compound & theory & interface energy [J/m^2] \\
\hline
ZnO(0001)/LaH$_2$ interface & DFT-r2SCAN & -4.41 \\